Computed values

La5CoBi2 (Pbam, #55) by r²SCAN+rVV10 → number of 6s electrons per bismuth atom in filled states 1.6, band center ε_6s − EF of occupied Bi states -10.91 eV, number of 6p electrons per bismuth atom in filled states 3.6, band center ε_6p − EF of occupied Bi states -2.50 eV
Al2Sn(BO3)2F2 (I4_1/amd, #141), missing boron atom (V_{B}) by DD-RSH-CAM → (2+/+) charge transition level above the VBM 0.52 eV, (2+/+) charge transition level below the CBM 6.85 eV, (−/2−) charge transition level above the VBM 3.66 eV, (−/2−) charge transition level below the CBM 3.71 eV
Mg2In8Al (P4/mmm, #123) by r2SCAN meta-GGA → ε2^inter(3 eV) 5.3, ε2^inter(5 eV) 1.1
BaMnSn2F8 (P-1, #2) by r²SCAN+U+rVV10 → effective mass of electrons 1.00 m_0
Na2TiTeO6 (R3, #146), -1.6% biaxial strain in the (0001) plane by HSE06+BSE → exciton binding energy (lowest direct state) 1.026 eV, E_opt (first bright exciton) 3.716 eV, n_BSE(589 nm) 2.024
Rb2CrPu3O12 (C2/m, #12) by r2SCAN meta-GGA → Cr local moment 2.14 Bohr magnetons
Ba2In2O5 (Pmm2, #25), (010) face, terminated by half a plane of InO2 over Ba by r2SCAN meta-GGA → outward displacement of the outermost In atoms relative to the slab centre -0.17 Å
Sr8PdN4 (R-3m, #166) by r²SCAN+rVV10 → K0 34 GPa
non-crystalline aluminum lanthanum zirconium oxide (La/(Al+La+Zr) = 0.25, Zr/(Al+La+Zr) = 0.14) by r²SCAN+rVV10 (remark: a learned potential made the glass) → mass per unit volume 4.51 g/cm^3
ZrCuAg2 (Pmm2) by r2SCAN meta-GGA → ε2^inter(3 eV) 7.9, ε2^inter(5 eV) 7.3
Ta4VRu3 (P4/mmm, #123) by r2SCAN meta-GGA → mean Bader charge on tantalum atoms 0.91 e, mean Bader charge on vanadium atoms 0.37 e, mean Bader charge on ruthenium atoms -1.34 e
Ba2PbUO6 (Fm-3m, #225) by HSE06 hybrid DFT → computed smallest valence-to-conduction band separation at the same k-point 2.51 eV
Mg2W3O8 (P63mc), temperature: 300 by Boltzmann equation in r²SCAN → directionally averaged lattice contribution to the thermal conductivity at 300 K (DFT, r2SCAN) 19.8 W/(m K), lowest directional κL at 300 K (r2SCAN, phonon BTE) 11.34 W/(m K), anisotropy factor κ_lat(max)/κ_lat(min) at T = 300 K from the BTE with the r2SCAN meta-GGA 2.11, ⟨Γ/ω⟩ (phonon BTE, r2SCAN, 300 K) 0.72 %, fraction of the phonon thermal conductivity carried by interband tunneling at 300 K (r2SCAN BTE) 1.28 %
CrCl2F4 (C2/m, #12) by r²SCAN+rVV10 → real part of the dielectric constant at a wavelength of 633 nm 2.7, imaginary part of the dielectric function at 633 nm 0.07
WB2 (R-3m, #166) by r2SCAN meta-GGA → mean Bader charge on tungsten atoms 1.07 e, mean Bader charge on boron atoms -0.53 e
V4FeGe3 (I4/mcm, #140) by r2SCAN meta-GGA → V 3d PDOS at EF (states/eV/V atom) 0.54, Fe 3d PDOS at EF (states/eV/Fe atom) 0.54, Ge 4s PDOS at EF (states/eV/Ge atom) 0.003, Ge 4p PDOS at EF (states/eV/Ge atom) 0.049